Calculated properties

r²SCAN run on Hf2Sn (I4/mcm) finished: unit cell volume = 265.0 Å³, number of formula units Z = 4
r2SCAN+rVV10 run on triclinic C12H18Br2N2O2 (P-1) finished: unit cell volume = 727.9 Å³, number of atoms in the cell = 72
optB88-vdW run on tetragonal BCCuY (P4/nmm) finished: unit cell volume = 101.6 Å³, number of formula units Z = 2
r²SCAN run on Li2SrCaGa2N4 (P21/c) finished: unit cell volume = 495.2 Å³, number of formula units Z = 4
PW91 run on hexagonal GeMgTl (P63mc) finished: unit cell volume (Z = 2) = 158.7 Å³, volume per atom = 26.45 Å³
r²SCAN run on cubic trizinc diphosphide (Pn-3m) finished: unit cell volume = 180.1 Å³, number of formula units Z = 2
r²SCAN run on monoclinic La2O9SiTi2 (C2/m) finished: unit cell volume (56 atoms) = 698.9 Å³
r2SCAN+rVV10 run on cubic Au2MnZn (Fm-3m) finished: unit cell volume (16 atoms) = 252.2 Å³
r2SCAN+rVV10 run on L10 AuCu finished: unit cell volume = 28.60 Å³, number of formula units Z = 1, volume per atom = 14.30 Å³
rVV10 run on triclinic CH7Ga3O (P-1) finished: unit cell volume = 347.0 Å³, number of atoms in the cell = 24
HSE run on rhombohedral Ba3O7Sr4 (R-3m) finished: unit cell volume (hexagonal axes) = 788.8 Å³, number of atoms in the cell = 42
r²SCAN run on tetragonal Ni2RuTa (I4/mmm) finished: unit cell volume = 103.7 Å³, number of formula units Z = 2, volume per atom = 12.96 Å³
r2SCAN+rVV10 run on monoclinic Au3GaSe4Zn (P2/m) finished: unit cell volume (Z = 2) = 429.5 Å³
r²SCAN run on tetragonal Cs4O5Pa (I4) finished: unit cell volume (20 atoms) = 497.8 Å³
r2SCAN+rVV10 run on tetragonal Cl6MgPb2 (P42/mnm) finished: unit cell volume = 518.0 Å³, number of atoms in the cell = 18
SCAN run on NaCl-type silver monoiodide finished: unit cell volume (8 atoms) = 226.3 Å³
GGA-PBEsol run on tetragonal SbTaTi2 (P4/mmm) finished: unit cell volume = 70.10 Å³, number of formula units Z = 1
GGA-PBE run on body-centered tetragonal indium metal finished: unit cell volume (2 atoms) = 54.98 Å³
r2SCAN+rVV10 run on tetragonal Cu29Se4 (P4mm) finished: unit cell volume (33 atoms) = 428.0 Å³
MACE-MPA-0 (machine-learned potential) run on cubic DyMg3 (Fm-3m) (remark: not the ground state) finished: unit cell volume (Z = 4) = 390.9 Å³
SCAN+rVV10 run on Ba2TlTaO6 (Fm-3m) finished: unit cell volume (Z = 4) = 593.3 Å³
r²SCAN run on rhombohedral Cd3Hg2Te5 (R3m) finished: unit cell volume (hexagonal axes) = 1062 Å³, number of formula units Z = 3
PET-MAD-S 1.6 (machine-learned potential) run on monoclinic Mo2Pt5Rh2 (C2/m) finished: unit cell volume (Z = 2) = 268.3 Å³, volume per atom = 14.90 Å³
r²SCAN run on cubic Rh2Zr (Fd-3m) finished: unit cell volume = 392.9 Å³, number of formula units Z = 8